{"formula": "zinc-blende CdS", "sg": "F-43m", "experiment": "CdS (P63mc): cohesive energy 132 kcal/mol", "xc": "r2SCAN", "energy required to separate the solid into free neutral atoms [eV/atom]": 2.81}